## Zr4CdGa (I422), under uniaxial strain of -1% in the [110] direction
HSE06 hybrid DFT results
V/N: 21 Å³/atom

## ScTaC (P-3m1)
DFT (PBEsol) results
V/N: 15 Å³/atom

## NaCuGaF6 (P-31c)
r2SCAN meta-GGA results
V/N: 12 Å³/atom

## Fe3CoB2 (Fmm2)
r2SCAN meta-GGA results
V/N: 9 Å³/atom

## BaVNiP2 (I-4m2)
r2SCAN meta-GGA results
V/N: 19 Å³/atom

## C12H11N3O3 (P-1)
r2SCAN+rVV10 results
V/N: 9 Å³/atom

## RhCoRu2Ni2 (Cm), under 16 GPa pressure
DFT (PBEsol) results
V/N: 11 Å³/atom

## Co5Ni4 (I4/mmm)
r2SCAN meta-GGA results
V/N: 11 Å³/atom

## CaSnN2 (I-42d)
HSE06 hybrid DFT results
V/N: 16 Å³/atom

## Ga2Al2Te3SSe2 (P1)
DFT (PBEsol) results
V/N: 28 Å³/atom

## Fe2CoPd (Cmmm)
PET-OMat-S (machine-learned potential) results
V/N: 13 Å³/atom

## BaPtSO6 (P312)
r2SCAN+D3(BJ) results
V/N: 13 Å³/atom